{"formula": "amorphous Sb28Ge10Se42S20", "xc": "r²SCAN+rVV10", "remark": "a learned potential made the glass", "harmonic specific heat at 100 K [kJ/(kg K)]": 0.211, "harmonic specific heat at 150 K [kJ/(kg K)]": 0.252, "harmonic specific heat at 200 K [kJ/(kg K)]": 0.273, "harmonic specific heat at 250 K [kJ/(kg K)]": 0.284, "harmonic specific heat at room temperature [kJ/(kg K)]": 0.291, "harmonic specific heat at 400 K [kJ/(kg K)]": 0.298}
{"formula": "glassy germanium-arsenic-selenium (25 at.% Ge, 10 at.% As and 65 at.% Se)", "xc": "r²SCAN+rVV10", "remark": "a learned potential made the glass", "harmonic specific heat at 500 K [kJ/(kg K)]": 0.317, "harmonic specific heat at 600 K [kJ/(kg K)]": 0.319}
{"formula": "glassy germanium-arsenic-selenium (32 at.% Ge, 33 at.% As and 35 at.% Se)", "xc": "r²SCAN+rVV10", "remark": "a learned potential made the glass", "harmonic specific heat at 500 K [kJ/(kg K)]": 0.323, "harmonic specific heat at 600 K [kJ/(kg K)]": 0.325}
{"formula": "glassy germanium-arsenic-selenium-sulfur (18 at.% Ge, 32 at.% As, 31 at.% Se and 19 at.% S)", "xc": "r²SCAN+rVV10", "remark": "a learned potential made the glass", "harmonic specific heat at 100 K [kJ/(kg K)]": 0.231, "harmonic specific heat at 150 K [kJ/(kg K)]": 0.286, "harmonic specific heat at 200 K [kJ/(kg K)]": 0.316, "harmonic specific heat at 250 K [kJ/(kg K)]": 0.333, "harmonic specific heat at room temperature [kJ/(kg K)]": 0.343, "harmonic specific heat at 400 K [kJ/(kg K)]": 0.354}
{"formula": "glassy Hf21.9Al16.5O48.1N13.6", "xc": "r²SCAN+rVV10", "remark": "a learned potential made the glass", "harmonic specific heat at 100 K [kJ/(kg K)]": 0.126, "harmonic specific heat at 150 K [kJ/(kg K)]": 0.196, "harmonic specific heat at 200 K [kJ/(kg K)]": 0.254, "harmonic specific heat at 250 K [kJ/(kg K)]": 0.300, "harmonic specific heat at room temperature [kJ/(kg K)]": 0.335, "harmonic specific heat at 400 K [kJ/(kg K)]": 0.382}
{"formula": "amorphous Al74Sr15Zr11 oxide", "xc": "r²SCAN+rVV10", "remark": "a learned potential made the glass", "harmonic specific heat at 100 K [kJ/(kg K)]": 0.222, "harmonic specific heat at 150 K [kJ/(kg K)]": 0.356, "harmonic specific heat at 200 K [kJ/(kg K)]": 0.469, "harmonic specific heat at 250 K [kJ/(kg K)]": 0.560, "harmonic specific heat at room temperature [kJ/(kg K)]": 0.632, "harmonic specific heat at 400 K [kJ/(kg K)]": 0.729}
{"formula": "glassy Al-La-Hf-O (cation ratio Al:La:Hf = 46:36:18)", "xc": "r²SCAN+rVV10", "remark": "a learned potential made the glass", "harmonic specific heat at 500 K [kJ/(kg K)]": 0.475, "harmonic specific heat at 600 K [kJ/(kg K)]": 0.492}
{"formula": "glassy Ti-Al-La-O (cation ratio Ti:Al:La = 63:24:13)", "xc": "r²SCAN+rVV10", "remark": "a learned potential made the glass", "harmonic specific heat at 500 K [kJ/(kg K)]": 0.732, "harmonic specific heat at 600 K [kJ/(kg K)]": 0.761}
{"formula": "glassy Ta-doped TiO2 (14 cation % Ta)", "xc": "r²SCAN+rVV10", "remark": "a learned potential made the glass", "harmonic specific heat at 100 K [kJ/(kg K)]": 0.205, "harmonic specific heat at 150 K [kJ/(kg K)]": 0.330, "harmonic specific heat at 200 K [kJ/(kg K)]": 0.431, "harmonic specific heat at 250 K [kJ/(kg K)]": 0.507, "harmonic specific heat at room temperature [kJ/(kg K)]": 0.564, "harmonic specific heat at 400 K [kJ/(kg K)]": 0.637}
{"formula": "amorphous Ge21Sn15Se64", "xc": "r²SCAN+rVV10", "remark": "a learned potential made the glass", "harmonic specific heat at 100 K [kJ/(kg K)]": 0.209, "harmonic specific heat at 150 K [kJ/(kg K)]": 0.248, "harmonic specific heat at 200 K [kJ/(kg K)]": 0.267, "harmonic specific heat at 250 K [kJ/(kg K)]": 0.277, "harmonic specific heat at room temperature [kJ/(kg K)]": 0.283, "harmonic specific heat at 400 K [kJ/(kg K)]": 0.290}
{"formula": "amorphous Sb40Se47S13", "xc": "r²SCAN+rVV10", "remark": "a learned potential made the glass", "harmonic specific heat at 500 K [kJ/(kg K)]": 0.273, "harmonic specific heat at 600 K [kJ/(kg K)]": 0.274}
{"formula": "melt-quenched amorphous titanium-aluminum-phosphorus (65 at.% Ti, 17 at.% Al and 18 at.% P)", "xc": "DFT (r2SCAN)", "remark": "a learned potential made the glass", "harmonic specific heat at 500 K [kJ/(kg K)]": 0.578, "harmonic specific heat at 600 K [kJ/(kg K)]": 0.586}
{"formula": "amorphous As30Sb15Ga5Se50", "xc": "r²SCAN+rVV10", "remark": "a learned potential made the glass", "harmonic specific heat at 500 K [kJ/(kg K)]": 0.293, "harmonic specific heat at 600 K [kJ/(kg K)]": 0.294}
{"formula": "amorphous Sn65Ga29In6 oxide", "xc": "r²SCAN+rVV10", "remark": "a learned potential made the glass", "harmonic specific heat at 500 K [kJ/(kg K)]": 0.469, "harmonic specific heat at 600 K [kJ/(kg K)]": 0.486}
{"formula": "amorphous C43H29N15Si13 at 1.940 g/cm³", "xc": "r²SCAN+rVV10", "remark": "a learned potential made the glass", "harmonic specific heat at 100 K [kJ/(kg K)]": 0.240, "harmonic specific heat at 150 K [kJ/(kg K)]": 0.413, "harmonic specific heat at 200 K [kJ/(kg K)]": 0.582, "harmonic specific heat at 250 K [kJ/(kg K)]": 0.743, "harmonic specific heat at room temperature [kJ/(kg K)]": 0.892, "harmonic specific heat at 400 K [kJ/(kg K)]": 1.15}
{"formula": "glassy Si-Al-Ge-O (cation ratio Si:Al:Ge = 52:28:20)", "xc": "r²SCAN+rVV10", "remark": "a learned potential made the glass", "harmonic specific heat at 100 K [kJ/(kg K)]": 0.248, "harmonic specific heat at 150 K [kJ/(kg K)]": 0.386, "harmonic specific heat at 200 K [kJ/(kg K)]": 0.501, "harmonic specific heat at 250 K [kJ/(kg K)]": 0.596, "harmonic specific heat at room temperature [kJ/(kg K)]": 0.675, "harmonic specific heat at 400 K [kJ/(kg K)]": 0.791}
{"formula": "glassy Al-Si-O (cation ratio Al:Si = 62:38)", "xc": "r²SCAN+rVV10", "remark": "a learned potential made the glass", "harmonic specific heat at 100 K [kJ/(kg K)]": 0.246, "harmonic specific heat at 150 K [kJ/(kg K)]": 0.410, "harmonic specific heat at 200 K [kJ/(kg K)]": 0.552, "harmonic specific heat at 250 K [kJ/(kg K)]": 0.670, "harmonic specific heat at room temperature [kJ/(kg K)]": 0.767, "harmonic specific heat at 400 K [kJ/(kg K)]": 0.907}
{"formula": "melt-quenched amorphous molybdenum-iron-zirconium-tungsten (56 at.% Mo, 27 at.% Fe, 11 at.% Zr and 6 at.% W)", "xc": "DFT (r2SCAN)", "remark": "a learned potential made the glass; some cells are partly ordered", "harmonic specific heat at 500 K [kJ/(kg K)]": 0.272, "harmonic specific heat at 600 K [kJ/(kg K)]": 0.274}
{"formula": "amorphous Ta52Ga26Ti22 oxide", "xc": "r²SCAN+rVV10", "remark": "a learned potential made the glass", "harmonic specific heat at 500 K [kJ/(kg K)]": 0.438, "harmonic specific heat at 600 K [kJ/(kg K)]": 0.454}
{"formula": "melt-quenched amorphous nickel-tantalum-boron-phosphorus (44 at.% Ni, 31 at.% Ta, 18 at.% B and 7 at.% P)", "xc": "DFT (r2SCAN)", "remark": "a learned potential made the glass", "harmonic specific heat at 100 K [kJ/(kg K)]": 0.146, "harmonic specific heat at 150 K [kJ/(kg K)]": 0.193, "harmonic specific heat at 200 K [kJ/(kg K)]": 0.222, "harmonic specific heat at 250 K [kJ/(kg K)]": 0.240, "harmonic specific heat at room temperature [kJ/(kg K)]": 0.252, "harmonic specific heat at 400 K [kJ/(kg K)]": 0.267}
{"formula": "glassy germanium-antimony-selenium (31 at.% Ge, 36 at.% Sb and 33 at.% Se)", "xc": "r²SCAN+rVV10", "remark": "a learned potential made the glass", "harmonic specific heat at 100 K [kJ/(kg K)]": 0.199, "harmonic specific heat at 150 K [kJ/(kg K)]": 0.232, "harmonic specific heat at 200 K [kJ/(kg K)]": 0.247, "harmonic specific heat at 250 K [kJ/(kg K)]": 0.254, "harmonic specific heat at room temperature [kJ/(kg K)]": 0.259, "harmonic specific heat at 400 K [kJ/(kg K)]": 0.264}
{"formula": "glassy Zr-Ta-Si-Nb-O (cation ratio Zr:Ta:Si:Nb = 57:27:10:6)", "xc": "r²SCAN+rVV10", "remark": "a learned potential made the glass", "harmonic specific heat at 500 K [kJ/(kg K)]": 0.481, "harmonic specific heat at 600 K [kJ/(kg K)]": 0.499}
{"formula": "amorphous Si58Mg21P21 oxide", "xc": "r²SCAN+rVV10", "remark": "a learned potential made the glass", "harmonic specific heat at 100 K [kJ/(kg K)]": 0.275, "harmonic specific heat at 150 K [kJ/(kg K)]": 0.431, "harmonic specific heat at 200 K [kJ/(kg K)]": 0.561, "harmonic specific heat at 250 K [kJ/(kg K)]": 0.668, "harmonic specific heat at room temperature [kJ/(kg K)]": 0.757, "harmonic specific heat at 400 K [kJ/(kg K)]": 0.891}
{"formula": "amorphous In16Se73S11", "xc": "r²SCAN+rVV10", "remark": "a learned potential made the glass", "harmonic specific heat at 500 K [kJ/(kg K)]": 0.308, "harmonic specific heat at 600 K [kJ/(kg K)]": 0.310}